| crystal | space group | functional | mean-field ordering temperature excluding 4f moments [K] | Weiss constant θ without 4f-electron moments [K] | magnon band width [meV] |
|---|---|---|---|---|---|
| tetragonal barium neodymium iron sulfide BaNd2FeS5 | I4/mcm, tetragonal | DFT (r2SCAN) | 310 | 310 | 80 |